Simulation summary

Cd2S2Se3Zn3 [Imm2, orthorhombic], uniaxially strained by -1.5% along [010] by v2-sregTM -> computed E_gap 1.31 eV
Ag5Mn2Cl12 (silver manganese chloride) [C2/m, monoclinic] by r2SCAN+U -> magnetic polarization J 0.21 T, spin polarization at EF 77 %
Li2CuPS4 [I-4] by HSEsol -> orientationally averaged effective hole mass (harmonic average) 1.056 m_e, modulus of rigidity (Hill average) 20.79 GPa, modulus of elasticity (Hill average) 54.62 GPa, elastic stiffness constant C11 70.33 GPa, elastic stiffness constant C12 32.69 GPa, elastic stiffness constant C13 42.60 GPa
CaO8P2Sn [C2/m, monoclinic] by r2SCAN -> ratio of bulk modulus to shear modulus 1.47, longitudinal speed of sound 6.23 km/s, shear wave velocity 3.72 km/s, vm 4.12 km/s, θD 527 K, minimum lattice contribution to the thermal conductivity 1.4 W m⁻¹ K⁻¹
CaCu3In2 [Cmcm] by r2SCAN -> atomic volume 19.3 A^3/atom
K(110) on TeO2(100) (paratellurite structure) by r2SCAN+rVV10 (remark: the interface didn't stay intact) -> interfacial distance -3.86 angstrom
AsHfKO5(011) surface [Pna21, orthorhombic] by r2SCAN -> γ_surf 0.89 J/m2
Pt2Pd2Fe3Co3 intermetallic [Pmn21, orthorhombic], periodic 2/2 multilayer by MACE-MPA-0 (machine-learned potential) -> atomic volume 13.4 A^3/atom
lead(IV) chloride [I-42m, tetragonal] by rVV10 -> lowest zone-centre optic mode frequency (negative when imaginary) 56.16 cm-1
Ti2S (titanium sulfide) [P63/mmc, hexagonal] by r2SCAN -> electronic DOS in a window of about ±0.2 eV centered on the Fermi energy 0.691 states/eV per atom
SrPt3P (strontium platinum phosphide) [C2/m, monoclinic], Al at the Pt position (AlPt) (12-fold site), 1 out of 18 by r2SCAN -> a-axis lattice constant 8.287 angstrom, b 8.204 angstrom, lattice parameter c 5.447 angstrom, mean dopant–neighbour distance over the 2 closest atoms 2.540 angstrom, relative change in volume per atom 0.388 %
CaMg8 intermetallic [I4/mmm, tetragonal], (301) slab by r2SCAN -> γ_surf 0.62 J/m2
TaZn2Al intermetallic [P4/mmm, tetragonal] by r2SCAN -> orbital-resolved DOS at EF for Ta 5d (eV⁻¹ per Ta atom) 0.53, orbital-resolved DOS at EF for Zn 3d (eV⁻¹ per Zn atom) 0.010, orbital-resolved DOS at EF for Al 3p (eV⁻¹ per Al atom) 0.12
EuGeO6Sb [P312, trigonal] by r2SCAN -> electron DOS mass mde 12 m_e, Nc at 300 K 9.9e+20 per cm³, energy separation to the next conduction band of the same spin 3.65 eV, opposite-spin CB edge relative to the overall CB minimum 3.57 eV, hole eff. mass 4.1 m_e, hole density-of-states effective mass 4.4 m_e
RbTlSe2 (rubidium thallium selenide) [I4/mcm, tetragonal] by r2SCAN+rVV10 -> barycentre of the filled part of the Se 4p band referenced to the valence band edge Ev -1.34 eV
amorphous germanium-arsenic-selenium (26 at.% Ge, 15 at.% As and 59 at.% Se) by r2SCAN+rVV10 (remark: a learned potential made the glass; this method failed its lab check; its conductivities tend to be low) -> AF thermal conductivity at 300 K 0.151 W m⁻¹ K⁻¹, coefficient of thermal diffusivity at 300 K 0.115 mm²/s